PET-OMat-S (machine-learned potential) predicts that TiMoMgC (space group P63mc) has a unit cell volume of 118.0 Å³ and a number of formula units Z of 2.
r2SCAN meta-GGA gives NaCuNiSe2 (space group Cm, #8) a conventional cell volume (Z = 2) of 185.9 Å³ and a volume per atom of 18.59 Å³.
PET-OMAD-S (machine-learned potential) gives chalcopyrite silver aluminium sulfide a volume of the conventional unit cell (Z = 4) of 331.1 Å³.
PET-MAD-S 1.6 (machine-learned potential) gives PtCoOSe (space group R3m) a volume of the conventional unit cell (hexagonal axes) of 163.7 Å³ and a number of atoms in the cell of 12.
DFT (PBE) gives InGaN2 (space group R3m) a conventional cell volume (hexagonal axes) of 166.9 Å³, a number of formula units Z of 3 and a volume per atom of 13.91 Å³.
MS2 predicts that CsCl-type TlI (space group Pm-3m) has a conventional cell volume of 73.80 Å³ and a number of formula units Z of 1.
r2SCAN meta-GGA gives ThCoGa4 (space group Cmcm, #63) a unit cell volume (24 atoms) of 423.4 Å³.
DFT (PBEsol) predicts that Ti2TaRu3 (space group P4/mmm, #123) has a unit cell volume (Z = 1) of 87.76 Å³.
HSE06 hybrid DFT gives Cd6S2SeTe3 (space group Cm, #8) a unit cell volume of 737.4 Å³ and a number of atoms in the cell of 24.
r2SCAN meta-GGA predicts that Ca2Cu4Ga3Ge (space group P-4m2) has a volume of the unit cell (Z = 1) of 174.2 Å³.
PET-OMAD-S (machine-learned potential) predicts that MgZn (space group Pmma) has a unit cell volume (4 atoms) of 68.78 Å³.
DFT (PBEsol) predicts that CaZn2AsSb (space group P3m1) has a conventional cell volume of 112.9 Å³ and a number of formula units Z of 1.